First-principles data

compound & space group & functional & result \\
\hline
Zn$_4$Au$_3$AgCa$_2$ & P-4m2 & r²SCAN & unit cell volume (10 atoms) 198.6 Å³ \\
Al$_3$Ge & P6$_3$/mmc & r²SCAN & unit cell volume (8 atoms) 132.9 Å³ \\
cubic SnSrO$_3$ & Pm-3m & rigid-ion Morse (force field) & unit cell volume (Z = 1) 67.32 Å³; volume per atom 13.46 Å³ \\
ZnTe & P6$_4$22 & optB88-vdW & unit cell volume 163.6 Å³; number of formula units Z 3 \\
GeSb$_2$Se$_2$Te$_2$ & R-3m & r²SCAN & unit cell volume (hexagonal axes) 573.0 Å³; number of atoms in the cell 21 \\
Ga$_2$Te$_4$S & C2/m & r2SCAN+D3(BJ) & unit cell volume (Z = 2) 416.8 Å³; volume per atom 29.77 Å³ \\
ZnTa2O6 & P-31m & r²SCAN & unit cell volume 104.1 Å³; number of formula units Z 1; volume per atom 11.57 Å³ \\
U$_7$N$_6$Te$_4$ & I4/mmm & PBE & unit cell volume 681.4 Å³; number of formula units Z 2 \\
Sr$_2$RuPbC$_{24}$H$_{24}$Cl$_8$ & P-1 & r2SCAN+rVV10 & unit cell volume (60 atoms) 685.8 Å³ \\
NbNaO$_3$ & P4mm & PBEsol & unit cell volume (Z = 1) 61.74 Å³ \\
AlAu$_2$Ca & R-3m & r2SCAN+D3(BJ)-ATM & unit cell volume (hexagonal axes) 254.9 Å³; number of formula units Z 3; volume per atom 21.24 Å³ \\
Bi$_2$CuPt & P-3m1 & PBEsol & unit cell volume (Z = 1) 87.20 Å³; volume per atom 21.80 Å³ \\
Ga6S7 & P21/m & r²SCAN & unit cell volume 499.7 Å³; number of atoms in the cell 26 \\
Hf$_6$NO & P3 & PBEsol & unit cell volume (Z = 3) 404.5 Å³ \\
In$_4$NAs$_2$P & R3m & r²SCAN & unit cell volume (hexagonal axes, Z = 3) 585.0 Å³; volume per atom 24.38 Å³ \\
Al$_3$Pt$_2$MgLi$_2$ & P-4m2 & r²SCAN & unit cell volume (8 atoms) 115.0 Å³ \\